Within r²SCAN, La8PtAu2 [C2/m] is found to have a bare intraband plasma frequency ħω_p of 2.34 eV, a minimum Drude plasma frequency over polarization directions of 2.06 eV, a lowest plasmon energy of 10.87 eV, a negative of the ratio of the real to the imaginary part of the permittivity at 633 nm of 0.53, a solar absorptance α_s (opaque) of 34 % and a visible light transmittance of a 10 nm film of 23 %.